Simulation summary

1. tetragonal HoMgSn (space group I4/mmm, no. 139): r2SCAN bulk modulus 63 GPa
2. K2LiCrSe4 (space group Fddd): r2SCAN+rVV10 theoretical band gap 0.00 eV
3. monoclinic C8H20Br2N2 (space group P21/c, no. 14): r2SCAN+rVV10 shear modulus 8.7 GPa, Young's modulus 22.4 GPa, Poisson ratio 0.29, density 1.87 g/cm³, hydrostatic bulk modulus 17.5 GPa, universal anisotropy index 0.67
4. TbAs(100) [Fm-3m]/SmSF(001) [P4/nmm]: r2SCAN+rVV10 shortest distance across 3.09 Å, interface dipole -0.95 eV
5. orthorhombic CsLaTe3Zn (space group Cmcm, no. 63): r2SCAN+rVV10 field gradient Vzz (Cs) 1.77 ×10²¹ V/m², field gradient's asymmetry (Cs) 0.89, quadrupole coupling size (Cs) 0.147 MHz, highest NQR line (Cs) 0.029 MHz, field gradient Vzz (La) 3.47 ×10²¹ V/m², field gradient's asymmetry (La) 0.09
6. HgSeTe (Te content 76.2%) (space group P3221, no. 154), random mixed crystal: HSE06 theoretical band gap with spin-orbit coupling 1.02 eV, theoretical least direct gap 1.24 eV, theoretical gap bowing 0.11 eV
7. orthorhombic Ca2Nb2O7 (space group Cmc21, no. 36), n-type carriers: r2SCAN with spin–orbit coupling Seebeck coefficient at 300 K (doping 1e+18 per cm³) -627 μV/K, Seebeck coefficient at 300 K (doping 1e+19 per cm³) -429 μV/K, Seebeck coefficient at 300 K (doping 1e+20 per cm³) -238 μV/K, Seebeck coefficient at 300 K (doping 1e+21 per cm³) -81 μV/K
8. cubic GeRh2Zn (space group Fm-3m, no. 225): r2SCAN interband ε2 (0.5 eV) 9.1, interband ε2 (0.75 eV) 17, interband ε2 (1 eV) 23, interband ε2 (1.25 eV) 22, interband ε2 (1.5 eV) 17, interband ε2 (2 eV) 17